Computed values

crystal, case, method, electron mobility at 300 K (mean over directions) [cm²/(V s)], electron mobility at 300 K (along the stress) [cm²/(V s)], "electron mobility at 300 K (across the stress, on average) [cm²/(V s)]", hole mobility at 300 K (mean over directions) [cm²/(V s)], hole mobility at 300 K (along the stress) [cm²/(V s)], "hole mobility at 300 K (across the stress, on average) [cm²/(V s)]", observed
cubic ZnSe, "ε_[111] = +2%, uniaxial", PBEsol on HSE06 bands+SOC, 773.0, 791.5, 763.7, 94.40, 44.42, 119.4, "ZnSe (F-43m): hole mobility = 28 cm²/(V s) (300 K, undoped); unstrained ZnSe (F-43m): electron mobility = 0.053 m²/(V s), or 530 cm²/(V s) (300 K)"